At the r2SCAN+rVV10 level, tetragonal MnAg2AsSe4 (I-4) shows a quadrupole coupling size (As) of 2.21 MHz, a highest NQR line (As) of 1.10 MHz, a field gradient Vzz (Se) of 31.6 ×10²¹ V/m² and a field gradient's asymmetry (Se) of 0.04.